MS2 run on chromium(II) orthosilicate (Fddd) finished: unit cell volume = 607.0 Å³, number of formula units Z = 8
optB88-vdW run on LaAuGa6 (P4/mmm) finished: cell volume (Z = 1) = 162.1 Å³
PBEsol run on TaPt3 (Pmmn) finished: unit cell volume (8 atoms) = 122.9 Å³
r²SCAN run on La2Au4InGa3 (P-4m2) finished: unit-cell volume = 216.5 Å³, number of atoms in the cell = 10
PET-OMat-S (machine-learned potential) run on La4PTe3 (I4/mmm) finished: volume of the conventional unit cell = 521.1 Å³, number of formula units Z = 2, volume per atom = 32.57 Å³
LAK run on cubic gallium nitride finished: unit-cell volume = 94.26 Å³, number of formula units Z = 4
r2SCAN+rVV10 run on In4AsP3 (Amm2) finished: unit cell volume = 417.9 Å³, number of atoms in the cell = 16
r²SCAN run on V3Ni2 (I4/mmm) finished: conventional cell volume = 119.6 Å³, number of formula units Z = 2